Q: What does DFT (r2SCAN) give for ScTiW2C3 in Cm?
A: The mean Bader charge on scandium atoms is 1.65 e, the mean Bader charge on titanium atoms is 1.68 e, the mean Bader charge on tungsten atoms is 1.01 e and the mean Bader charge on carbon atoms is -1.78 e.

Task: estimate the r2SCAN+rVV10 result for BaMg<sub>2</sub>ZnSe<sub>4</sub> in Cmcm.
Answer: mean Bader charge on barium atoms 1.44 e, mean Bader charge on magnesium atoms 1.69 e, mean Bader charge on zinc atoms 0.77 e and mean Bader charge on selenium atoms -1.40 e

Q: What does r2SCAN+rVV10 give for Sc<sub>2</sub>HfSb<sub>3</sub> in I4/mmm?
A: The mean Bader charge on scandium atoms is 1.56 e, the mean Bader charge on hafnium atoms is 1.59 e and the mean Bader charge on antimony atoms is -1.57 e.

Q: What does DFT (r2SCAN) give for LaPt5Si2 in Immm?
A: The mean Bader charge on lanthanum atoms is 1.71 e, the mean Bader charge on platinum atoms is -0.88 e and the mean Bader charge on silicon atoms is 1.35 e.

Q: What does DFT (r2SCAN) give for PdRhTe<sub>3</sub> in Cmc2<sub>1</sub>?
A: The mean Bader charge on palladium atoms is -0.14 e, the mean Bader charge on rhodium atoms is -0.19 e and the mean Bader charge on tellurium atoms is 0.11 e.

Task: estimate the DFT (r2SCAN) result for Mo5B2P in I4/mcm.
Answer: mean Bader charge on molybdenum atoms 0.62 e, mean Bader charge on boron atoms -0.94 e and mean Bader charge on phosphorus atoms -1.25 e

Task: estimate the DFT (r2SCAN) result for Y<sub>3</sub>Zr<sub>2</sub>TaN<sub>6</sub> in C2/m.
Answer: mean Bader charge on yttrium atoms 1.79 e, mean Bader charge on zirconium atoms 2.08 e, mean Bader charge on tantalum atoms 2.17 e and mean Bader charge on nitrogen atoms -1.95 e

Task: estimate the DFT (r2SCAN) result for Rh<sub>6</sub>Pt in C2/m.
Answer: mean Bader charge on rhodium atoms 0.05 e and mean Bader charge on platinum atoms -0.32 e